{"formula": "silver iron fluoride (Ag2FeF8)", "sg": "P-3m1, no. 164", "xc": "r2SCAN+U", "volume of the unit cell (Z = 1) [Å³]": 149.3}
{"formula": "AlSb (aluminum antimonide)", "xc": "r2SCAN+D4", "volume of the unit cell [Å³]": 233.4, "number of atoms in the cell": 8, "volume per atom [Å³]": 29.17}